DFT results

Zr3FeC [Cmcm]
functional: r²SCAN
maximum integrated spin magnetization within an atomic sphere: 2.56 μ_B